Computed values

Mo9Se11 in P63/m / DFT-r2SCAN / phonon entropy at 50 K: 76 J/(mol K) / phonon entropy at 100 K: 230 J/(mol K) / phonon entropy at 200 K: 494 J/(mol K) / phonon entropy at 298 K: 674 J/(mol K) / phonon entropy at 600 K: 1010 J/(mol K) / phonon entropy at 1000 K: 1264 J/(mol K)
Sr4BiNTe in I4mm, No. 107 / r2SCAN+rVV10 / phonon entropy at 50 K: 51.1 J/(mol K) / phonon entropy at 100 K: 126.7 J/(mol K) / phonon entropy at 200 K: 227.5 J/(mol K) / phonon entropy at 298 K: 292.6 J/(mol K) / phonon entropy at 600 K: 410.9 J/(mol K) / phonon entropy at 1000 K: 499.8 J/(mol K)